Simulation summary

[r2SCAN] BaMgSiS4 (P21/m): average partial charge on barium by Bader partitioning = 1.55 e, average partial charge on magnesium by Bader partitioning = 1.70 e, average partial charge on silicon by Bader partitioning = 2.70 e, average partial charge on sulfur by Bader partitioning = -1.49 e
[r2SCAN+rVV10 shifted to the HSE06 gap] triclinic C10H24GaN3 (P-1): refractive index extrapolated to infinite wavelength = 1.62, ion-clamped dielectric constant = 2.64, refractive index n (λ = 589 nm) = 1.64, Δn(λ → ∞) = 0.020, birefringence Δn at 589 nm = 0.021, Abbe no. = 55
[PBEsol] orthorhombic TiPtSi2 (Pmmm): average volume per atom = 13.9 Å³ per atom
[PBEsol+DMFT] rhombohedral MgCr3VSe8 (R3m), on the lattice of MgCr3VS8: highest long-lived on-site d-electron moment in the paramagnetic (PM) phase = 3.009 μB, maximum equal-time d-shell moment = 3.265 μB
[r2SCAN+rVV10] triclinic K4CoP2S8 (P-1): distance to the convex hull = 34 meV per atom, atomization energy per atom = 3.66 eV atom⁻¹, crystal density = 2.36 g/cm³
[r2SCAN] tetragonal Ca2MgNi3Ge4 (P-4m2): interband part of Im ε(ω) at a photon energy of 3 eV = 7.4, interband part of Im ε(ω) at a photon energy of 5 eV = 7.0
[HSE06] alpha-cristobalite BeF2 (P41212), (001) surface, 5.0 Å film: surface formation energy = 0.72 J/m^2
[r2SCAN+rVV10] Pd6SnBi2 (Pnma): formation energy = -0.33 eV atom⁻¹
[r2SCAN+U] orthorhombic lithium hypomanganate (Pmn21): computed bandgap = 2.12 eV
[r2SCAN] Rh2ZrAl (Fm-3m) (remark: elastically unstable): elastic modulus c11 = 120 GPa, elastic modulus c12 = 234 GPa, elastic modulus c44 = 76.4 GPa
[r2SCAN] Ir4Mn (C2/m), at 8 GPa: average volume per atom = 13.8 Å³ per atom
[PBEsol+DMFT] monoclinic Ti6C3O2 (C2/m), (110) surface plane, 4.3 Å film: computed bandgap = 0.00 eV
[r2SCAN+rVV10 with HSE06 band edges] cubic NaCl (100)/orthorhombic SrSnO3 (010) heterostructure: VBM of NaCl relative to SrSnO3 = -0.661 eV, CBM of NaCl relative to SrSnO3 = 2.45 eV
[r2SCAN] monoclinic KTeOF3 (P21), (20-1) surface plane, terminated by half a plane of F over K, Te, half a plane of F and O2F2: E − E_VBM of occupied surface states = 0.15 eV, empty surface state depth below E_C = 0.22 eV, scalar surface stress ½ Tr f (positive if tensile) = 0.0 N/m
[r2SCAN] HfNi2As (P63/mmc): hafnium 5d occupation number per atom = 3.1, occupied Hf 5d band centre relative to E_F = -3.03 eV, nickel 3d occupation number per atom = 8.9, occupied Ni 3d band centre relative to E_F = -2.33 eV, arsenic 4s occupation number per atom = 1.5, occupied As 4s band centre relative to E_F = -12.68 eV
[r2SCAN+rVV10] terlinguaite (Hg2OCl): [10−1] hole mass = 0.70 m_e, m_h* along b = 1.9 m_e, hole mass m_h at 13 degrees from [101] = 4.6 m_e